Calculated properties

1. ScGa(BO3)2 in R-3, (10-14) surface, ending in O over O and ScGaB2O2: DFT (r2SCAN) outer atoms move out from slab middle (O) -0.08 Å
2. Ti₈GaC₄(110) surface in I4/m, terminated by a half layer of Ga over Ti: DFT (r2SCAN) outer atoms move out from slab middle (Ga) -0.46 Å
3. CuTe₂I(102̄) surface in P2₁/c, terminated by CuI over Te: r2SCAN+rVV10 outer atoms move out from slab middle (Cu) -0.60 Å, outer atoms move out from slab middle (I) 0.22 Å
4. NbFe₆Al₅(001) surface in Immm, terminated by Fe₂Al₂ over NbFe₂Al: DFT (r2SCAN) outer atoms move out from slab middle (Al) 0.04 Å, outer atoms move out from slab middle (Fe) 0.08 Å
5. Heusler Ni₂HfAl(110) surface in Fm3̄m, terminated by Ni₂HfAl over Ni₂HfAl: DFT (r2SCAN) outer atoms move out from slab middle (Ni) -0.14 Å, outer atoms move out from slab middle (Hf) 0.12 Å, outer atoms move out from slab middle (Al) -0.03 Å
6. Zn4P6N12Te in I-43m, (100) surface, ending in half a plane of P over 2 Zn: DFT (r2SCAN) outer atoms move out from slab middle (P) 0.14 Å
7. CuWO4 in P-1, (110) surface, ending in O over WO: DFT (r2SCAN) outer atoms move out from slab middle (O) -0.40 Å
8. fluorite-type CuAl₂(100) surface, terminated by a half layer of Cu over 2 Al: DFT (r2SCAN) outer atoms move out from slab middle (Cu) -0.21 Å
9. beta-V₂O₅(001) surface in P2₁/m, terminated by a half layer of O over O: r2SCAN+rVV10 outer atoms move out from slab middle (O) 0.00 Å
10. K₂Sn(NH₂)₆(112̄0) surface in R3̄, terminated by H over H, H, N, H, H, 2 N and H: DFT (r2SCAN) outer atoms move out from slab middle (H) -0.15 Å
11. Li₈PtO₆(21̄1̄3) surface in R3̄, terminated by Li over Li, Li and O: DFT (r2SCAN) outer atoms move out from slab middle (Li) -0.04 Å
12. Mg2Ni3O8 in C2/m, (110) surface, ending in O over O and Mg: r2SCAN+U outer atoms move out from slab middle (O) 0.01 Å
13. Ta3Ga2 in P4/mbm, (110) surface, ending in half a plane of Ta2Ga2 over Ga: DFT (r2SCAN) outer atoms move out from slab middle (Ga) -0.04 Å, outer atoms move out from slab middle (Ta) -0.37 Å
14. La3AuSiS7 in P63, (10-10) surface, ending in half a plane of Au over S: DFT (r2SCAN) outer atoms move out from slab middle (Au) -0.35 Å
15. IrO3 in P6322, (10-11) surface, ending in half a plane of O over O, O and Ir: DFT (r2SCAN) outer atoms move out from slab middle (O) 0.01 Å
16. BaAu₃Ge(001) surface in P4/nmm, terminated by a half layer of Ba over Au: DFT (r2SCAN) outer atoms move out from slab middle (Ba) -0.49 Å
17. InTeSe₃(001) surface in P2₁/m, terminated by Se over Te: r2SCAN+rVV10 outer atoms move out from slab middle (Se) -0.04 Å
18. PtHg₄(110) surface in Im3̄m, terminated by a half layer of Hg over PtHg₂: DFT (r2SCAN) outer atoms move out from slab middle (Hg) 0.42 Å
19. Gd₂GeO₅(001) surface in Pnma, terminated by O over Gd: DFT (r2SCAN) outer atoms move out from slab middle (O) 0.03 Å
20. Bi₂O₂(SO₄) in C2/c, (110) surface plane, terminated by O (out of 5 O) over O (out of OS), S (out of OS), 4 O (out of 5 O) and Bi: DFT (r2SCAN) outer atoms move out from slab middle (O) 0.21 Å
21. Sn₅O₂(PO₄)₂(001) surface in P1̄, terminated by O over O and P: DFT (r2SCAN) outer atoms move out from slab middle (O) -0.48 Å
22. Ba₃TeS₂(101̄2) surface in P3̄m1, terminated by Ba₃TeS₂ over Ba₃TeS₂: r2SCAN+rVV10 outer atoms move out from slab middle (S) -0.13 Å, outer atoms move out from slab middle (Te) 0.17 Å
23. Ba10(PO4)6S in P-3, (01-12) surface, ending in BaO (out of Ba3O) over O, O (out of PO3), half a plane of Ba, PO2 (out of PO3), 2 Ba (out of Ba3O) and Ba: DFT (r2SCAN) outer atoms move out from slab middle (Ba) -0.16 Å, outer atoms move out from slab middle (O) -0.02 Å
24. HoCrB₄(211) surface in Pbam, terminated by HoCrB₄ over HoCrB₄: DFT (r2SCAN) outer atoms move out from slab middle (Ho) 0.07 Å, outer atoms move out from slab middle (Cr) -0.06 Å
25. As₂SO₆(001) surface in P2₁2₁2, terminated by 2 O over As₂S: r2SCAN+rVV10 outer atoms move out from slab middle (O) -0.06 Å
26. Cs₂NaInF₆(111) surface in Fm3̄m, terminated by a half layer of Na over CsF₃: DFT (r2SCAN) outer atoms move out from slab middle (Na) -0.43 Å
27. Bi₂MnS₄(312̄) surface in C2/m, terminated by S over Bi, S and BiS₂: DFT (r2SCAN) outer atoms move out from slab middle (S) 0.05 Å
28. DyNiP(101̄4) surface in P6₃/mmc, terminated by NiP over 2 Dy: DFT (r2SCAN) outer atoms move out from slab middle (Ni) -0.19 Å, outer atoms move out from slab middle (P) -0.14 Å
29. MgGeAs2 in I-42d, (001) surface, ending in half a plane of As over MgGe: DFT (r2SCAN) outer atoms move out from slab middle (As) 0.13 Å
30. TiSn₄O₁₀(112) surface in P1̄, terminated by 5 O over Ti₂Sn₈O₁₀: DFT (r2SCAN) outer atoms move out from slab middle (O) 0.01 Å
31. LaTi₂Ir₂(001) surface in I4/mmm, terminated by a half layer of La over Ir: DFT (r2SCAN) outer atoms move out from slab middle (La) -0.23 Å
32. AgB₄O₆F(001) surface in C2, terminated by F over B: DFT (r2SCAN) outer atoms move out from slab middle (F) -0.06 Å